We ran PBEsol on zinc-blende AlP (+2% uniaxial strain along [111]) and found that its strain energy is 3.629 meV/atom and its uniaxial tensile stress (negative in compression) is 2.884 GPa.
When zinc-blende ZnSe (+3% biaxial strain in the (110) plane, other dimensions held) is calculated with WC, the strain energy is 16.72 meV/atom and the ⟨σ∥⟩ (tension positive) is 4.083 GPa.
We ran PBE on InBN2 (space group P-4m2, no. 115) (-1% biaxial strain in the (001) plane) and found that its strain energy is 2.227 meV/atom and its ⟨σ∥⟩ (tension positive) is -3.536 GPa.
When ordered Sn0.25Si0.75C (space group Amm2, no. 38) (+0.8% uniaxial strain along [100]) is calculated with SevenNet-l3i5 (machine-learned potential), the strain energy is 0.719 meV/atom and the uniaxial tensile stress (negative in compression) is 2.422 GPa.
When cubic BAs (space group F-43m) (+1.2% biaxial strain in the (110) plane) is calculated with r2SCAN, the strain energy is 4.181 meV/atom and the ⟨σ∥⟩ (tension positive) is 4.267 GPa.
When MgZnO2 (space group P-6m2) (-3% biaxial strain in the (0001) plane) is calculated with CHGNet 0.3.0 (machine-learned potential), the strain energy is 15.37 meV/atom and the ⟨σ∥⟩ (tension positive) is -7.245 GPa.
We ran PET-OMAD-S (machine-learned potential) on LiInO2 (space group I41/amd) (+2% biaxial strain in the (001) plane, other dimensions held) and found that its strain energy is 8.363 meV/atom and its ⟨σ∥⟩ (tension positive) is 5.716 GPa.
When B3N2As (space group I-4m2, no. 119) (-1% uniaxial strain along [100]) is calculated with PET-MAD-S 1.6+D3(BJ) (machine-learned potential), the strain energy is 1.126 meV/atom and the uniaxial tensile stress (negative in compression) is -4.061 GPa.
When Zn2STe (space group P3m1) (-3% biaxial strain in the (0001) plane, other dimensions held) is calculated with MACE-MPA-0+D3(BJ) (machine-learned potential), the strain energy is 19.07 meV/atom and the ⟨σ∥⟩ (tension positive) is -4.628 GPa.
When ordered Ga0.25Al0.75P0.5As0.5 (space group Pm, no. 6) (+1.6% uniaxial strain along [001]) is calculated with PET-OMAD-S (machine-learned potential), the strain energy is 1.826 meV/atom and the uniaxial tensile stress (negative in compression) is 1.704 GPa.
When PtCu3 (space group Pm-3m) (+2.4% uniaxial strain along [001]) is calculated with PET-OMat-S (machine-learned potential), the strain energy is 2.424 meV/atom and the uniaxial tensile stress (negative in compression) is 2.551 GPa.
We ran PBEsol+D3 on 3R-AlCuO2 (-0.5% biaxial strain in the (0001) plane) and found that its strain energy is 0.554 meV/atom and its ⟨σ∥⟩ (tension positive) is -1.917 GPa.